Calculated properties

Na$_2$Ti$_2$As$_2$O (#139) by vdW-DF-cx -> unit cell volume (14 atoms) 248.5 Å³
Na$_2$AsPS$_4$ (#1) by r2SCAN meta-GGA -> unit cell volume (Z = 1) 187.2 Å³
CaCe3S4 (Cmmm) by PET-OMat-S (machine-learned potential) -> unit cell volume (Z = 2) 371.4 Å³
rock-salt TiN (Fm-3m) by DFT-LDA -> unit cell volume 72.59 Å³, number of formula units Z 4, volume per atom 9.074 Å³
MgSb$_2$SiTe$_6$ (#147) by r2SCAN+rVV10 -> unit cell volume (60 atoms) 1879 Å³
Ti$_2$NbBi (#123) by HSE06 hybrid DFT -> unit cell volume (4 atoms) 74.60 Å³
KTlS$_3$ (#36) by PET-OMat-S (machine-learned potential) -> unit cell volume 563.2 Å³, number of atoms in the cell 20, volume per atom 28.16 Å³
Bi$_2$Mn$_2$Te$_5$ (#164) by r2SCAN+rVV10 -> unit cell volume 272.5 Å³, number of formula units Z 1
Ba5Te3I4 (C2/m) by r2SCAN meta-GGA -> unit cell volume (24 atoms) 1265 Å³, volume per atom 52.69 Å³
MgZrIrCo (#131) by r2SCAN meta-GGA -> unit cell volume 123.6 Å³, number of formula units Z 2
SrTiO$_3$ (#11) by r2SCAN meta-GGA -> unit cell volume (10 atoms) 164.2 Å³
Mo$_4$SiO$_8$ (#216) by r2SCAN meta-GGA -> unit cell volume 559.5 Å³, number of formula units Z 4
Ta$_2$CrCo (#225) by r2SCAN meta-GGA -> unit cell volume (16 atoms) 231.8 Å³, volume per atom 14.48 Å³
Cs$_2$MgBrClI$_2$ (#71) by r2SCAN+D4 -> unit cell volume 538.0 Å³, number of atoms in the cell 14
Cu$_4$AlGa$_2$BS$_8$ (#5) by MACE-MPA-0 (machine-learned potential) -> unit cell volume (Z = 2) 568.0 Å³
Mg$_3$ZnS$_3$Te (#38) by MACE-MPA-0 (machine-learned potential) -> unit cell volume 399.0 Å³, number of formula units Z 2